Computed values

Calculations on Ga1 In1 Sr1 Te4 (I222, orthorhombic) (element: Sr) with r²SCAN, harmonic yield a zero-point energy by r2SCAN of 19.4 meV per atom, a vibrational entropy at 298 K by r2SCAN of 324.8 J/(mol K), a harmonic heat capacity at 298 K by r2SCAN of 170.1 J/(mol K) and a mean frequency of Sr's vibrations by r2SCAN of 76 cm⁻¹. With r²SCAN+rVV10, harmonic, we obtain for Cs1 F3 O3 Os1 (R3, rhombohedral) a zero-point energy by r2SCAN of 61.4 meV per atom and a vibrational entropy at 298 K by r2SCAN of 230.4 J/(mol K).